DFT results

Calculations on MoN2Zn (P63mc) with HSE yield a calculated least direct gap of 2.05 eV and a calculated band gap with spin-orbit coupling of 0.54 eV.

Experiment gives CuBr (F-43m) a band gap of 3.07 eV (zinc blende, 0 K, direct). With HSE, we obtain for γ-CuBr (F-43m) a calculated least direct gap of 2.22 eV.

Calculations on CoInO6Sr3 (R-3c) with GW (G0W0 from r2SCAN) yield a calculated least direct gap of 3.51 eV, a quasiparticle weight at valence top of 0.70, a calculated band gap with spin-orbit coupling of 3.44 eV and a calculated least direct gap with spin-orbit coupling of 3.47 eV.

Calculations on AlInSb2 (P-4m2) with HSE06+D3 yield a calculated least direct gap of 1.54 eV, a calculated band gap with spin-orbit coupling of 1.14 eV, a density of 5.22 g/cm³ and an energy above competing phases of 9 meV/atom.

With HSE, we obtain for Cu2LiS4Ta (P-42m) a calculated least direct gap of 3.29 eV and a calculated band gap with spin-orbit coupling of 2.85 eV.

With r2SCAN+rVV10, we obtain for C16H9NO2S (P-1) a calculated least direct gap of 2.48 eV.

Calculations on ClH4Tl (C2/m) with r2SCAN+rVV10 yield a calculated least direct gap of 3.30 eV and a calculated band gap with spin-orbit coupling of 2.88 eV.

With HSE, we obtain for Ag7P3PbS12 (P21/c) (remark: it relaxed far from the starting structure) a calculated least direct gap of 2.83 eV.